First-principles data

Crystal  Symmetry  Functional  Result
YGaN2  Pna21  HSE  volume of the conventional unit cell (16 atoms) 228.3 Å³
AlB2-type tantalum diboride  -  SCAN  volume of the conventional unit cell 27.12 Å³; number of formula units Z 1
Ca7MgIr16O48  P-1, triclinic  r²SCAN  volume of the conventional unit cell 910.1 Å³; number of atoms in the cell 72
LiRuSn4  I4/mcm, tetragonal  r²SCAN  volume of the conventional unit cell (Z = 4) 496.6 Å³; volume per atom 20.69 Å³
BaFeMo2O8  P-3m1, trigonal  r²SCAN  volume of the conventional unit cell 202.1 Å³; number of atoms in the cell 12
CuCoSnSe4  Imma  BEEF-vdW  volume of the conventional unit cell 614.7 Å³; number of atoms in the cell 28
MgSnI4  P2/c  r²SCAN+rVV10  volume of the conventional unit cell 454.0 Å³; number of formula units Z 2; volume per atom 37.83 Å³
Sc2AlMoO6  R3  r²SCAN+U  volume of the conventional unit cell (hexagonal axes) 326.1 Å³; number of atoms in the cell 30
Cd2SiO4  Fddd  revPBE  volume of the conventional unit cell 751.0 Å³; number of atoms in the cell 56
Cd2SeS  P-4m2, tetragonal  r²SCAN  volume of the conventional unit cell 108.2 Å³; number of formula units Z 1
AuCu3-type LaPb3  -  rSCAN  volume of the conventional unit cell (Z = 1) 120.9 Å³
ZrHf2SSe5  P3m1, trigonal  r²SCAN+rVV10  volume of the conventional unit cell (9 atoms) 224.1 Å³
GaAl5P3As3  Cm, monoclinic  PET-MAD-S 1.6 (machine-learned potential)  volume of the conventional unit cell (Z = 2) 520.3 Å³
L12 scandium trialuminide  -  revPBE  volume of the conventional unit cell (Z = 1) 70.44 Å³
TiSeO  P3_1, trigonal  PET-MAD-S 1.6 (machine-learned potential)  volume of the conventional unit cell 219.1 Å³; number of formula units Z 3
Ga2Al2N3Sb  Amm2, orthorhombic  GGA-PBEsol  volume of the conventional unit cell (Z = 2) 247.7 Å³; volume per atom 15.48 Å³
TlLiZnS2  I-4m2, tetragonal  PET-MAD-S 1.6 (machine-learned potential)  volume of the conventional unit cell (10 atoms) 208.2 Å³; volume per atom 20.82 Å³
Bi2SbAsSe2Te4  Pm, monoclinic  DFT-LDA  volume of the conventional unit cell (10 atoms) 294.5 Å³
calcium hydride iodide (CaHI)  P4/nmm, tetragonal  r²SCAN+rVV10  volume of the conventional unit cell (6 atoms) 140.9 Å³
Zr2TiI6  P-3m1  r²SCAN+rVV10  volume of the conventional unit cell 280.9 Å³; number of atoms in the cell 9
Ba2PbScTi2O9  P-3m1, trigonal  GGA-PBEsol  volume of the conventional unit cell (Z = 1) 194.5 Å³
DyCo3P2  Pmmn, orthorhombic  r²SCAN  volume of the conventional unit cell (Z = 6) 464.0 Å³
SrZnO2  Cmcm  HSE  volume of the conventional unit cell (16 atoms) 221.5 Å³
K3NaCaCl6  R-3c, rhombohedral  r²SCAN  volume of the conventional unit cell (hexagonal axes) 1855 Å³; number of formula units Z 6; volume per atom 28.10 Å³